{"formula": "NdPdAs", "sg": "P6_3/mmc", "xc": "HSE06", "Seebeck coefficient S (undoped, DOS scattering, 300 K) [μV/K]": 114, "Seebeck coefficient S (undoped, DOS scattering, 600 K) [μV/K]": 110, "Seebeck coefficient S (undoped, DOS scattering, 900 K) [μV/K]": 86}
{"formula": "Sr4AsNTe", "sg": "Cmcm", "xc": "HSE06+SOC", "Seebeck coefficient S (undoped, DOS scattering, 600 K) [μV/K]": -716, "Seebeck coefficient S (undoped, DOS scattering, 900 K) [μV/K]": -534}
{"formula": "Sn3As2Te2S4", "sg": "R-3m", "xc": "r2SCAN+SOC", "remark": "The undoped crystal's own electrons and holes change the coefficient by 10 μV/K or more up to 10¹⁸ per cm³ at 300 K, up to 10¹⁹ at 600 K and up to 10²⁰ at 900 K, and the second set's often at heavier doping and lower temperature too. Those values hang on the gap, and on giving electrons and holes the same relaxation time. r2SCAN usually makes a gap too narrow. HSE06 gives these bands a gap of 0.18 eV", "Seebeck coefficient S (undoped, DOS scattering, 300 K) [μV/K]": -129, "Seebeck coefficient S (undoped, DOS scattering, 600 K) [μV/K]": -58, "Seebeck coefficient S (undoped, DOS scattering, 900 K) [μV/K]": -41}
{"formula": "Ba2MgP2", "sg": "Cmc2_1", "xc": "HSE06+SOC", "Seebeck coefficient S (undoped, DOS scattering, 900 K) [μV/K]": -730}
{"formula": "half-Heusler TiIrSb", "sg": "F-43m", "xc": "r2SCAN+SOC", "remark": "The undoped crystal's own electrons and holes change the coefficient by 10 μV/K or more up to 10¹⁹ per cm³ at 900 K, and the second set's often at heavier doping and lower temperature too. Those values hang on the gap, and on giving electrons and holes the same relaxation time. HSE06 gives these bands a gap of 1.59 eV", "Seebeck coefficient S (undoped, DOS scattering, 600 K) [μV/K]": -212, "Seebeck coefficient S (undoped, DOS scattering, 900 K) [μV/K]": -80}
{"formula": "Ca2InN", "sg": "Cmcm", "xc": "HSE06+SOC", "Seebeck coefficient S (undoped, DOS scattering, 600 K) [μV/K]": -15, "Seebeck coefficient S (undoped, DOS scattering, 900 K) [μV/K]": -24}
{"formula": "YAgSe2", "sg": "P2_12_12_1", "xc": "r2SCAN+SOC", "Seebeck coefficient S (undoped, DOS scattering, 900 K) [μV/K]": 643}
{"formula": "Zr3Al4C6", "sg": "R-3m", "xc": "HSE06+SOC", "Seebeck coefficient S (undoped, DOS scattering, 300 K) [μV/K]": -20, "Seebeck coefficient S (undoped, DOS scattering, 600 K) [μV/K]": -29, "Seebeck coefficient S (undoped, DOS scattering, 900 K) [μV/K]": -38}
{"formula": "ZnO", "sg": "R3m", "xc": "r2SCAN+SOC", "remark": "The undoped crystal's own electrons and holes change the coefficient by 10 μV/K or more up to 10¹⁸ per cm³ at 900 K, and the second set's often at heavier doping and lower temperature too. Those values hang on the gap, and on giving electrons and holes the same relaxation time. r2SCAN usually makes a gap too narrow. HSE06 gives these bands a gap of 2.47 eV", "Seebeck coefficient S (undoped, DOS scattering, 900 K) [μV/K]": -632}
{"formula": "MoN2", "sg": "P6_3/mmc", "xc": "r2SCAN+SOC", "remark": "The undoped crystal's own electrons and holes change the coefficient by 10 μV/K or more up to 10¹⁸ per cm³ at 900 K, and the second set's often at heavier doping and lower temperature too. Those values hang on the gap, and on giving electrons and holes the same relaxation time. r2SCAN usually makes a gap too narrow. HSE06 gives these bands a gap of 1.50 eV", "Seebeck coefficient S (undoped, DOS scattering, 600 K) [μV/K]": 856, "Seebeck coefficient S (undoped, DOS scattering, 900 K) [μV/K]": 589}
{"formula": "wurtzite BP", "sg": "P63mc", "xc": "HSE06+SOC", "Seebeck coefficient S (undoped, DOS scattering, 900 K) [μV/K]": -133}
{"formula": "Sr5Bi3F", "sg": "I4/mcm", "xc": "HSE06+SOC", "Seebeck coefficient S (undoped, DOS scattering, 300 K) [μV/K]": -61, "Seebeck coefficient S (undoped, DOS scattering, 600 K) [μV/K]": -37, "Seebeck coefficient S (undoped, DOS scattering, 900 K) [μV/K]": -24}